Calculations on CaIn2O4 (Fd-3m) with r2SCAN+rVV10 yield a total magnetic moment of 0.00 μB per formula unit.